Simulation summary

- Ca10CuAg (I4/mmm): SOGGA11 cell volume V 990.3 Å³, number of atoms in the cell 24, volume per atom 41.26 Å³
- BCoFe (Ima2, No. 46): DFT-PBEsol cell volume V 102.5 Å³, number of atoms in the cell 12
- CdSb2Se2S2 (C2/m): r2SCAN+D4 cell volume V (28 atoms) 742.3 Å³
- strontium metasilicate (SrSiO3) (R-3, No. 148): DFT (LDA) cell volume V (hexagonal axes) 340.0 Å³, number of atoms in the cell 30
- F5GaMg (C2/c, No. 15): DFT (r2SCAN) cell volume V (Z = 4) 330.4 Å³
- C54 TiGe2 (Fddd): DFT (r2SCAN) cell volume V (24 atoms) 379.5 Å³, volume per atom 15.81 Å³
- Fe4Sb4Ta3Ti (P-43m, No. 215): DFT (r2SCAN) cell volume V (12 atoms) 207.0 Å³
- BaCuIr2 (R3m, No. 160): DFT-PBEsol cell volume V (hexagonal axes, Z = 3) 266.1 Å³